Within r2SCAN meta-GGA, CuMg₂O₃ [C2/m, no. 12] is found to have a density of 4.72 g/cm³, an energy above competing phases of 59 meV/atom and a cohesive energy of 4.82 eV/atom.
Within r²SCAN+rVV10, PdGeSe [P2₁/c, no. 14] is found to have a density of 7.48 g/cm³, a cohesive energy of 4.17 eV/atom and a states at Fermi level of 0.061 per eV per atom.
Within DFT (PBE), spherocobaltite (cobalt carbonate) is found to have a density of 4.14 g/cm³, an energy above competing phases of 80 meV/atom and a cohesive energy of 5.54 eV/atom. When it is measured, the density is 4.13 g/cm³ (given as relative density).
Within DFT (PBE), RbAlS₂ [C2/c, no. 15] is found to have a density of 2.45 g/cm³ and a cohesive energy of 3.90 eV/atom.
Within r2SCAN meta-GGA, ZrMoGa [I4/mmm, no. 139] is found to have a density of 8.00 g/cm³, a cohesive energy of 5.18 eV/atom and a states at Fermi level of 0.419 per eV per atom.
Within r2SCAN meta-GGA, P₂TeO₇ [P1, no. 1] is found to have a density of 3.75 g/cm³, an energy above competing phases of 28 meV/atom and a cohesive energy of 4.76 eV/atom.
BaCuAs [P63/mmc] was studied in r²SCAN+rVV10, where its density equals 6.18 g/cm³, its energy above competing phases equals -43 meV/atom and its cohesive energy equals 4.05 eV/atom.
LiAlC [R3̄m, no. 166] was studied in r2SCAN meta-GGA, where its density equals 2.47 g/cm³, its energy above competing phases equals 6 meV/atom and its cohesive energy equals 4.49 eV/atom.
fluorite calcium fluoride (ε_biax = -0.5% in the (001) plane) was studied in DFT (PBEsol), where its density equals 3.268 g/cm³, its mean distance to the nearest neighbour equals 2.344 Å, its shortest distance from F to its first shell of neighbours equals 2.344 Å, its longest distance from F to its first shell of neighbours equals 2.344 Å and its strain normal to the (001) plane equals 0.293 %. As measured, unstrained CaF2 (fluorite, Fm-3m) has a density of 3.181 g/cm³ (293 K, X-ray density).
Within r²SCAN+U+rVV10, Tl₈Co₃Cl₁₄ [C2/m, no. 12] is found to have a density of 5.73 g/cm³ and an energy above competing phases of 36 meV/atom.
Within r2SCAN meta-GGA, CsZnCl₃ [Amm2, no. 38] is found to have a density of 3.49 g/cm³, an energy above competing phases of 24 meV/atom and a cohesive energy of 2.99 eV/atom.
BaMg₂MnH₈ [P3̄m1, no. 164] was studied in r2SCAN meta-GGA, where its density equals 3.25 g/cm³, its energy above competing phases equals -13 meV/atom and its cohesive energy equals 2.66 eV/atom.